Sb(0001) on LaScO3(100) (orthorhombic perovskite structure) was studied in r²SCAN+rVV10 with HSE06 band edges, where its electron barrier equals 3.30 eV.
Within r²SCAN with HSE06 band edges, the AuGa2/ZnO(0001) interface (remark: this method failed its lab check) is found to have an electron barrier of -0.37 eV and a hole barrier of 2.86 eV.
GaN covered by a-Hf0.8Ba0.2O1.8 was studied in r²SCAN with hybrid band edges (remark: a learned potential made the glass; this method failed a lab check: barrier for electrons), where its electron barrier equals 1.95 eV.
TiAl(101) on KCl(001) (rock salt structure) was studied in r²SCAN+rVV10 with HSE06 band edges, where its electron barrier equals 1.78 eV.
Within r²SCAN+rVV10 with HSE06 band edges, Fm-3m MgO(100) contacted by Fm-3m NbN(100) (remark: this method failed a lab check: a barrier's change between two metals on one substrate) is found to have an electron barrier of 2.84 eV and a hole barrier of 3.86 eV.
C(110) (diamond type) with a Rh(001) overlayer was studied in r²SCAN+rVV10 with HSE06 band edges, where its electron barrier equals 4.09 eV.
Within r²SCAN with HSE06 band edges, Bi on Ga2AsSb(110) (remark: this method failed a lab check: a barrier's change between two contacts on one III–V crystal; this method failed a lab check: a barrier's change between two nitrides or other such compounds on Si or Ge) is found to have an electron barrier of 0.303 eV and a hole barrier of 0.109 eV.
ScPt on AlN(0001) was studied in r²SCAN with HSE06 band edges (remark: this method failed its lab check), where its electron barrier equals 2.55 eV and its hole barrier equals 3.06 eV.
Within r²SCAN+rVV10 with HSE06 band edges, Pm-3m TiTc(100) on P-3m1 SnS2(0001) (remark: this method failed a lab check: a barrier's change between two metals on one substrate) is found to have an electron barrier of 0.48 eV and a hole barrier of 1.80 eV.
P6222 NbSi2(10-10) on P4/mmm K2PtCl4(111) was studied in r²SCAN+rVV10 with HSE06 band edges (remark: this method failed a lab check: a barrier's change between two metals on one substrate), where its electron barrier equals 0.980 eV and its hole barrier equals 2.09 eV.
the YSb/4H-SiC(0001) interface was studied in r²SCAN with HSE06 band edges (remark: this method failed its lab check), where its electron barrier equals 1.26 eV and its hole barrier equals 1.88 eV.
Fm-3m ScSb(100) on P42/mnm SnO2(110) was studied in r²SCAN+rVV10 with HSE06 band edges (remark: this method failed a lab check: a barrier's change between two metals on one substrate), where its electron barrier equals -0.497 eV and its hole barrier equals 3.35 eV.
Within r²SCAN+rVV10 with HSE06 band edges, R3m InSe(0001) contacted by Pm-3n V3Sn(111) (remark: this method failed a lab check: a barrier's change between two metals on one substrate) is found to have an electron barrier of 0.68 eV and a hole barrier of 0.44 eV.
rutile-type MgF2(100) with an Ir(111) overlayer was studied in r²SCAN+rVV10 with HSE06 band edges, where its electron barrier equals 3.61 eV.
Within r²SCAN+rVV10 with HSE06 band edges, Fm-3m CaF2(111) contacted by Fm-3m Ag(111) (remark: this method failed a lab check: a barrier's change between two metals on one substrate) is found to have an electron barrier of 3.64 eV and a hole barrier of 5.85 eV.
Cu on GaP(001) was studied in r²SCAN with HSE06 band edges (remark: this method failed a lab check: a barrier's change between two contacts on one III–V crystal; this method failed a lab check: a barrier's change between two nitrides or other such compounds on Si or Ge), where its electron barrier equals 1.19 eV and its hole barrier equals 1.04 eV. As measured, Cu on GaP has a Schottky barrier for electrons of 1.2 eV (300 K, n-type, chemically etched surface, photoresponse).